Calculated properties

Task: estimate the r²SCAN+rVV10 result for triclinic C28H30MnN4O8 in P-1.
Answer: EFG Vzz (Mn) -2.35 ×10²¹ V/m², Mn quadrupolar asymmetry parameter ηQ 0.36, magnitude of the Mn quadrupole coupling constant 18.7 MHz and Mn NQR frequency ν_NQR (highest line) 5.48 MHz

Task: estimate the PBEsol result for tetragonal MoPt2 in I4/mmm (at the lattice parameters of TaPt2).
Answer: wavenumber of the lowest-lying optical phonon at the Brillouin zone centre (negative if imaginary) 58.93 cm⁻¹

Task: estimate the r2SCAN result for orthorhombic Pd2CuSn in Pmmn.
Answer: enthalpy of formation -0.39 eV atom⁻¹

Q: What does PBEsol give for the (010) surface of monoclinic Bi2Te2Se in P2_1/m (t_film = 6.5 Å) (remark: doubtful: the cell's symmetry or starting geometry may have kept it from a lower structure)?
A: The surface electron affinity χ is 4.59 eV.

Task: estimate the PBEsol+DMFT result for tetragonal CdCrRh2 in P4/mmm.
Answer: maximum dynamically screened moment of a d shell in the paramagnetic state 1.044 μB, maximum instantaneous local moment of a d shell 2.332 μB and quasiparticle mass renormalisation 1.709

Q: What does r2SCAN give for monoclinic Sr2IrZn2 in C2/m?
A: The plasma energy ħω_p is 3.20 eV, the rms band velocity at the Fermi level is 4.71 ×10⁵ m/s, the ρ0λ product is 24.1 ×10⁻¹⁶ Ω m², the plasma frequency along the direction where it is lowest is 2.93 eV, the ωp,max is 3.64 eV and the resistivity–mean free path product along the best axis is 19.4 ×10⁻¹⁶ Ω m².

Q: What does r2SCAN give for Ag6Al5 in Cm?
A: The Ag–Al nearest-neighbor distance is 2.71 Å.

Q: What does r2SCAN give for the (111) surface of cubic Mn2VAl in Fm-3m (V-terminated, with Mn beneath)?
A: The work function is 3.78 eV.